orthorhombic NdAgAs2 in Pnma, no. 62 / r²SCAN / bulk modulus K 81 GPa
orthorhombic CaScO(BO3) in Pnma, no. 62 / r²SCAN / bulk modulus K 122 GPa
rhombohedral PtTe in R-3m, no. 166 / r²SCAN+D4 / bulk modulus K 65 GPa
monoclinic La3Cu2In3 in C2/m, no. 12 / r²SCAN / bulk modulus K 54 GPa
tetragonal Al2SbO6 in P42/mnm, no. 136 / r²SCAN / bulk modulus K 220 GPa
Ba2MgSbAs in Cmc21 / r²SCAN+rVV10 / bulk modulus K 34 GPa
rhombohedral Sc4Pd2ZnGa in R-3m, no. 166 / r²SCAN / bulk modulus K 102 GPa
Zr2InC MAX phase / r²SCAN / bulk modulus K 127 GPa [measured: bulk modulus 127 GPa (MAX phase)]